Computed values

1. BaSn2Te3 (P-3m1): r2SCAN conventional cell volume (Z = 1) 217.7 Å³
2. Hf3V2Al3 (P63/mcm): PBEsol conventional cell volume (Z = 2) 272.3 Å³
3. Li3Pb (Fm-3m): PBE conventional cell volume 300.7 Å³, number of formula units Z 4
4. MgAl2SiN4 (Pmn21): r2SCAN+rVV10 conventional cell volume 167.4 Å³, number of atoms in the cell 16
5. Bi2GeTe4 (R-3m): optB86b-vdW conventional cell volume (hexagonal axes) 679.8 Å³, number of formula units Z 3
6. Sr3FeWO7 (I4mm): CHGNet 0.3.0 (machine-learned potential) conventional cell volume (Z = 2) 339.8 Å³
7. CBr3F3Ge (C2/m): HSE06+D3 conventional cell volume 839.3 Å³, number of atoms in the cell 32
8. KScSiO4 (P31c): r2SCAN conventional cell volume 233.1 Å³, number of atoms in the cell 14, volume per atom 16.65 Å³
9. K2MgF4 (I4/mmm): optB88-vdW conventional cell volume (14 atoms) 208.8 Å³, volume per atom 14.91 Å³
10. HfGeO4 (I41/amd): SevenNet-l3i5 (machine-learned potential) conventional cell volume (24 atoms) 283.8 Å³
11. TiMo (C2/m): EAM (force field) conventional cell volume (12 atoms) 198.5 Å³, volume per atom 16.54 Å³
12. HfZr2Ag (P4/mmm): PET-MAD-S 1.6 (machine-learned potential) conventional cell volume 86.70 Å³, number of formula units Z 1
13. TiOsP (P-62m): PET-MAD-S 1.6 (machine-learned potential) conventional cell volume 125.1 Å³, number of formula units Z 3, volume per atom 13.90 Å³
14. LaGe2TaO8 (I-4m2): SevenNet-l3i5 (machine-learned potential) conventional cell volume (Z = 2) 311.3 Å³, volume per atom 12.97 Å³
15. SrCu3O4 (Cmmm): r2SCAN+U conventional cell volume (Z = 2) 213.0 Å³
16. BaHg2O2 (Cmcm): r2SCAN+rVV10 conventional cell volume 427.4 Å³, number of formula units Z 4